Simulation summary

crystal & space group & functional & magnetic moment per atom [μ_B/atom] \\
\hline
tetragonal AcSbSe & P4/nmm, tetragonal & r2SCAN & 0.00 \\
orthorhombic Br$_{2}$HTlV & Amm2, orthorhombic & r2SCAN+U+rVV10 & 0.00 \\